Computed values

Ba2LaO4RuS2 [I4/mmm] was studied in SevenNet-l3i5 (machine-learned potential) (remark: not the ground state), where its volume of the unit cell (20 atoms) equals 399.9 Å³. Within r2SCAN+U, In2MoO5 [Cc] is found to have a volume of the unit cell (96 atoms) of 1205 Å³ and a volume per atom of 12.55 Å³. PbFeF7 [Cmcm] was studied in r2SCAN+U, where its volume of the unit cell (Z = 4) equals 509.4 Å³. Within r2SCAN, Au2La [P6/mmm] is found to have a volume of the unit cell (3 atoms) of 72.90 Å³. AlB2-type chromium diboride was studied in PBE, where its volume of the unit cell (3 atoms) equals 23.04 Å³. Within SOGGA, F6PbZn [R-3] is found to have a volume of the unit cell (hexagonal axes, 24 atoms) of 337.3 Å³. Within PBEsol, hafnium disulfide (HfS2) [Fd-3m] is found to have a volume of the unit cell (Z = 16) of 1059 Å³ and a volume per atom of 22.06 Å³. Within PET-OMAD-S (machine-learned potential), cubic germanium telluride is found to have a volume of the unit cell (8 atoms) of 205.2 Å³. Within r2SCAN+rVV10, IRuTh [P-3m1] is found to have a volume of the unit cell of 183.8 Å³ and a number of atoms in the cell of 6. LaO4Sc2 [Cmcm] was studied in PBE, where its volume of the unit cell (Z = 4) equals 361.8 Å³. Within SevenNet-l3i5 (machine-learned potential), La2ScSn2 [Immm] is found to have a volume of the unit cell of 312.2 Å³, a number of atoms in the cell of 10 and a volume per atom of 31.22 Å³. Al2LaNiRu [P4/nmm] was studied in PET-OMat-S (machine-learned potential), where its volume of the unit cell equals 184.3 Å³ and its number of formula units Z equals 2. Be3Mn3Se4Te2 [P3m1] was studied in PBEsol (remark: not the ground state), where its volume of the unit cell (Z = 1) equals 251.9 Å³. CaLiO6SbSi [P4_2/n] was studied in r2SCAN, where its volume of the unit cell (Z = 4) equals 390.8 Å³. Mg3Ru2 [P4_132] was studied in SevenNet-l3i5 (machine-learned potential), where its volume of the unit cell equals 337.4 Å³, its number of atoms in the cell equals 20 and its volume per atom equals 16.87 Å³. Within r2SCAN, AlCoSi [Cmce] is found to have a volume of the unit cell (Z = 16) of 633.1 Å³. CaI6In2Mg [Pm] was studied in r2SCAN+rVV10, where its volume of the unit cell equals 388.7 Å³ and its number of formula units Z equals 1. Within SCAN+rVV10, NbW [P2_1/m] is found to have a volume of the unit cell of 65.92 Å³ and a number of atoms in the cell of 4. Hg3S5SnZn [R3m] was studied in PBEsol, where its volume of the unit cell (hexagonal axes, Z = 3) equals 758.0 Å³. Within WC, MgSc2Pd3 [P4/mmm] is found to have a volume of the unit cell of 101.7 Å³ and a number of formula units Z of 1. HfBCl [R3m] was studied in r2SCAN+rVV10, where its volume of the unit cell (hexagonal axes, 18 atoms) equals 270.7 Å³ and its volume per atom equals 15.04 Å³. Be2Zn3S5 [R3m] was studied in r2SCAN, where its volume of the unit cell (hexagonal axes) equals 525.6 Å³ and its number of formula units Z equals 3. Within PBE, O6PtSr2Te [I4/m] is found to have a volume of the unit cell of 277.7 Å³ and a number of formula units Z of 2. FeCo7Al17Ge3 [Amm2] was studied in r2SCAN, where its volume of the unit cell equals 761.6 Å³ and its number of formula units Z equals 2. Ga5Zr3 [Pmmm] was studied in r2SCAN, where its volume of the unit cell (Z = 1) equals 144.2 Å³. Ag2MgSiSe4 [I-4] was studied in HSE06, where its volume of the unit cell (16 atoms) equals 405.1 Å³ and its volume per atom equals 25.32 Å³. Within HSE06, holmium manganite (HoMnO3) [P6_3cm] is found to have a volume of the unit cell of 366.0 Å³ and a number of formula units Z of 6. PrNbRu2 [P4/mmm] was studied in r2SCAN, where its volume of the unit cell (4 atoms) equals 74.84 Å³. WMo3S8 [P-6m2] was studied in LDA, where its volume of the unit cell equals 203.3 Å³ and its number of formula units Z equals 1. C4H6N4O3S2 [P-1] was studied in r2SCAN+D4, where its volume of the unit cell (Z = 2) equals 400.4 Å³ and its volume per atom equals 10.54 Å³. Within HSE06, AgAl6CoRu2 [Amm2] is found to have a volume of the unit cell (Z = 2) of 273.7 Å³. In4La3Mg4 [Immm] was studied in r2SCAN, where its volume of the unit cell (Z = 2) equals 602.8 Å³.